Computed values

1. Sr2Pd4GeSb3 (P-4m2): DFT (r2SCAN) real part of the relative permittivity at 633 nm -8.0, ε_2 at 633 nm 8.6
2. monoclinic HfNbSe₄ (P2/m, no. 10): r2SCAN+rVV10 real part of the relative permittivity at 633 nm 1.6, ε_2 at 633 nm 6.8
3. orthorhombic LaNiAl₃ (Pnma, no. 62): DFT (r2SCAN) real part of the relative permittivity at 633 nm 2.5, ε_2 at 633 nm 22
4. tetragonal La₂MgIr₂ (P4/mbm, no. 127): DFT (r2SCAN) real part of the relative permittivity at 633 nm 0.47, ε_2 at 633 nm 28
5. orthorhombic Ca₃LaTe₄ (Cmmm, no. 65): r2SCAN+rVV10 real part of the relative permittivity at 633 nm 4.8, ε_2 at 633 nm 0.57
6. cubic Ru₂MoGa (Fm3̄m, no. 225): DFT (r2SCAN) real part of the relative permittivity at 633 nm 26, ε_2 at 633 nm 31
7. Ca7Ni4Sn13 (P4/m): DFT (r2SCAN) real part of the relative permittivity at 633 nm -0.16, ε_2 at 633 nm 21
8. cubic Mn₅PdS₈ (F4̄3m, no. 216): DFT (r2SCAN) real part of the relative permittivity at 633 nm 5.1, ε_2 at 633 nm 8.2
9. orthorhombic Fe₂RhPt₃ (Cmmm, no. 65): DFT (r2SCAN) real part of the relative permittivity at 633 nm -5.8, ε_2 at 633 nm 35
10. La2Rh2Ga3 (C2/m): DFT (r2SCAN) real part of the relative permittivity at 633 nm -1.6, ε_2 at 633 nm 19
11. hexagonal CaCdSn (P6̄2m, no. 189): DFT (r2SCAN) real part of the relative permittivity at 633 nm -1.1, ε_2 at 633 nm 37
12. Sc2Cu2Ga (Immm): DFT (r2SCAN) real part of the relative permittivity at 633 nm -8.5, ε_2 at 633 nm 13
13. hexagonal Sc₂As (P6̄2m, no. 189): DFT (r2SCAN) real part of the relative permittivity at 633 nm -1.1, ε_2 at 633 nm 15
14. hexagonal MnCuGa (P6₃/mmc, no. 194): DFT (r2SCAN) real part of the relative permittivity at 633 nm 3.9, ε_2 at 633 nm 21
15. tetragonal MgPd₆As (P4/mmm, no. 123): DFT (r2SCAN) real part of the relative permittivity at 633 nm -4.4, ε_2 at 633 nm 32
16. Sr3Au2Al3 (Cmcm): DFT (r2SCAN) real part of the relative permittivity at 633 nm -4.2, ε_2 at 633 nm 11